{"formula": "TbB₂C₂", "sg": "P4/mbm", "xc": "GGA-PBE", "elastic shear modulus [GPa]": 126.9, "Young's modulus of elasticity [GPa]": 308}
{"formula": "α-yttrium fluorosulfide", "xc": "GGA-PBE", "elastic shear modulus [GPa]": 54, "Young's modulus of elasticity [GPa]": 137}
{"formula": "Be₃Pd₄Mg", "sg": "P4/mmm", "xc": "r²SCAN", "elastic shear modulus [GPa]": 77, "Young's modulus of elasticity [GPa]": 199}
{"formula": "K2HgIn2O5", "sg": "P-1", "xc": "r²SCAN", "elastic shear modulus [GPa]": 30, "Young's modulus of elasticity [GPa]": 78}
{"formula": "ZrRaO₃", "sg": "Pm3̄m", "xc": "r²SCAN", "elastic shear modulus [GPa]": 100, "Young's modulus of elasticity [GPa]": 248}
{"formula": "CuRbBrCl₂", "sg": "I4/mcm", "xc": "r2SCAN+rVV10", "elastic shear modulus [GPa]": 12, "Young's modulus of elasticity [GPa]": 31}
{"formula": "Li2SnO3", "sg": "C2/c", "xc": "r²SCAN", "elastic shear modulus [GPa]": 76, "Young's modulus of elasticity [GPa]": 187}
{"formula": "Bi₂PdRb₂", "sg": "Cmcm", "xc": "r2SCAN+rVV10", "elastic shear modulus [GPa]": 10, "Young's modulus of elasticity [GPa]": 24}
{"formula": "PdZn₂O₃", "sg": "P2/m", "xc": "r²SCAN", "elastic shear modulus [GPa]": 38, "Young's modulus of elasticity [GPa]": 103}
{"formula": "ZrRbS₂", "sg": "P6₃/mmc", "xc": "r²SCAN", "elastic shear modulus [GPa]": 37, "Young's modulus of elasticity [GPa]": 92}
{"formula": "Mg₅BaP₄", "sg": "P3̄m1", "xc": "r²SCAN", "elastic shear modulus [GPa]": 32, "Young's modulus of elasticity [GPa]": 81}
{"formula": "Sn₂BaAs₂", "sg": "P6₃/mmc", "case": "spin-restricted", "xc": "r²SCAN", "elastic shear modulus [GPa]": 29, "Young's modulus of elasticity [GPa]": 70}
{"formula": "In₂Pd₃Tm", "sg": "P3̄m1", "xc": "GGA-PBE", "elastic shear modulus [GPa]": 29, "Young's modulus of elasticity [GPa]": 80}
{"formula": "zinc hexafluorozirconate (ZnZrF₆)", "sg": "R3̄", "xc": "r²SCAN", "elastic shear modulus [GPa]": 22, "Young's modulus of elasticity [GPa]": 43}
{"formula": "double perovskite MnNiLu₂O₆", "xc": "r2SCAN+U", "elastic shear modulus [GPa]": 96, "Young's modulus of elasticity [GPa]": 248}
{"formula": "TmNi4B", "sg": "P6/mmm", "xc": "GGA-PBE", "elastic shear modulus [GPa]": 79, "Young's modulus of elasticity [GPa]": 205}
{"formula": "yttrium(III) telluride (Y₂Te₃)", "sg": "Fddd", "xc": "r2SCAN+rVV10", "elastic shear modulus [GPa]": 23, "Young's modulus of elasticity [GPa]": 57}
{"formula": "double perovskite TiZnNd₂O₆", "xc": "r²SCAN", "elastic shear modulus [GPa]": 74, "Young's modulus of elasticity [GPa]": 196}
{"formula": "Os₄EuSrP₄", "sg": "P4/mmm", "xc": "r²SCAN", "elastic shear modulus [GPa]": 56, "Young's modulus of elasticity [GPa]": 142}
{"formula": "ZnAgBa₃P₃", "sg": "P2₁/m", "xc": "r2SCAN+rVV10", "elastic shear modulus [GPa]": 29, "Young's modulus of elasticity [GPa]": 72}
{"formula": "ReHfSi", "sg": "P6̄2m", "xc": "GGA-PBE", "elastic shear modulus [GPa]": 135, "Young's modulus of elasticity [GPa]": 336}
{"formula": "vanadium pentoxide (V₂O₅)", "sg": "Cc", "xc": "r2SCAN+rVV10", "elastic shear modulus [GPa]": 30.5, "Young's modulus of elasticity [GPa]": 73.7}
{"formula": "CdCs₂O₂", "sg": "Pbcn", "xc": "r2SCAN+rVV10", "elastic shear modulus [GPa]": 11, "Young's modulus of elasticity [GPa]": 30}
{"formula": "wurtzite-stannite MgCu₂SiS₄", "xc": "r²SCAN", "elastic shear modulus [GPa]": 31, "Young's modulus of elasticity [GPa]": 83}
{"formula": "Pa₂CrBaCN₄", "sg": "Immm", "xc": "r²SCAN", "elastic shear modulus [GPa]": 102, "Young's modulus of elasticity [GPa]": 256}
{"formula": "AlCrSi₂", "sg": "P4₂/mnm", "xc": "r²SCAN", "elastic shear modulus [GPa]": 78, "Young's modulus of elasticity [GPa]": 196}
{"formula": "HfNiGe", "sg": "Pnma", "xc": "r²SCAN", "elastic shear modulus [GPa]": 95, "Young's modulus of elasticity [GPa]": 240}
{"formula": "sodium triselenide (Na₂Se₃)", "sg": "Cmc2₁", "xc": "r2SCAN+rVV10", "elastic shear modulus [GPa]": 10, "Young's modulus of elasticity [GPa]": 27}
{"formula": "AgSrGe", "sg": "R32", "xc": "r²SCAN", "elastic shear modulus [GPa]": 31, "Young's modulus of elasticity [GPa]": 77}
{"formula": "CuEuSi", "sg": "P6₃/mmc", "xc": "r²SCAN", "elastic shear modulus [GPa]": 38, "Young's modulus of elasticity [GPa]": 97}
{"formula": "Pd₂ScSi₂", "sg": "I4/mmm", "xc": "r²SCAN", "elastic shear modulus [GPa]": 46, "Young's modulus of elasticity [GPa]": 125}
{"formula": "Os₂NdSi₂", "sg": "I4/mmm", "xc": "GGA-PBE", "elastic shear modulus [GPa]": 87, "Young's modulus of elasticity [GPa]": 219}